Computed values

SiO2: α-quartz with 1 C and 2 H added, in charge state +2, structure 4d03ad
functional: PBEsol
relative energy (starting structure = 0): -0.28 eV